Calculated properties

crystal  space group  method  result
BeO$_4$Sm$_2$  No. 33  PBEsol  cell volume 642.3 Å³; number of atoms in the cell 56
PdTi$_5$  No. 65  PET-OMAD-S (machine-learned potential)  cell volume 191.5 Å³; number of atoms in the cell 12
K2SiAs2  Ibam  r2SCAN  cell volume 592.2 Å³; number of formula units Z 4
IrSi$_2$VZr  No. 119  PBEsol  conventional cell volume (Z = 2) 154.8 Å³
NbW2Al  P4/mmm  PET-MAD-S 1.6 (machine-learned potential)  unit cell volume 63.84 Å³; number of formula units Z 1; volume per atom 15.96 Å³
SrErS2  R-3m  r2SCAN  volume of the unit cell (hexagonal axes) 278.4 Å³; number of atoms in the cell 12; volume per atom 23.20 Å³
B$_5$BaKO$_9$  No. 14  BEEF-vdW  cell volume V (64 atoms) 830.7 Å³
Ti3SbO2  P-3m1  HSE06  cell volume (Z = 1) 75.82 Å³
Ti2Zn3Rh3  R-3m  r2SCAN  conventional cell volume (hexagonal axes) 339.7 Å³; number of atoms in the cell 24; volume per atom 14.15 Å³
HoPO4  I41/amd  BLYP  cell volume (Z = 4) 298.1 Å³
CaF2-type AuIn$_2$  -  PET-OMAD-S (machine-learned potential)  unit cell volume 279.6 Å³; number of formula units Z 4; volume per atom 23.30 Å³
As$_2$ClCu$_2$Hf$_4$NaSi$_4$Te$_2$  No. 139  r2SCAN+rVV10  cell volume (32 atoms) 614.1 Å³
BCsNa$_2$P$_2$  No. 139  r2SCAN  unit cell volume (12 atoms) 328.9 Å³
zincblende CdS  -  PBE+D3(BJ)  cell volume V 200.3 Å³; number of atoms in the cell 8
Ag2Mn2TeO6  C2/m  PBE+U  unit cell volume (Z = 2) 341.9 Å³; volume per atom 15.54 Å³
AlIn$_5$N$_6$  No. 115  PET-MAD-S 1.6 (machine-learned potential)  unit cell volume (Z = 1) 175.2 Å³
GaSbSe$_2$Te  No. 8  PBE+D3(BJ)  cell volume V (20 atoms) 508.4 Å³; volume per atom 25.42 Å³
Ba2Sr2Ga3  C2/m  r2SCAN  unit cell volume 513.0 Å³; number of atoms in the cell 14
PtRu$_3$  No. 25  r2SCAN+rVV10  cell volume (4 atoms) 55.43 Å³
Ag$_4$BiPb  No. 216  LDA  volume of the unit cell (Z = 4) 488.6 Å³
monoclinic HfO2  P21/c  PET-OMat-S (machine-learned potential)  unit cell volume (Z = 4) 140.1 Å³; volume per atom 11.67 Å³
IrPt$_2$  No. 164  r2SCAN  unit-cell volume (Z = 1) 44.93 Å³; volume per atom 14.98 Å³
MoRh  No. 123  PBEsol  unit cell volume (Z = 1) 28.50 Å³
Cu$_{15}$IO$_{24}$Si$_8$  No. 1  B3LYP  unit cell volume (Z = 1) 666.7 Å³